DFT results

According to r2SCAN, TiNb3O4 (I4/mmm, No. 139) has a total magnetic moment per atom of 0.0 μB per atom. At the mBEEF level, MnCo4Al2Cd (Pmmm, No. 47) shows a total magnetic moment per atom of 0.8 μB per atom.